crystal; space group; functional; result
Cs₂Hg₃S₈Sn₂; P1̄, no. 2; DFT-HSE06; "unit cell volume (Z = 1) 481.0 Å³; volume per atom 32.07 Å³"
F₂HK; R3̄m, no. 166; DFT-r2SCAN; "unit cell volume (hexagonal axes) 202.9 Å³; number of formula units Z 3"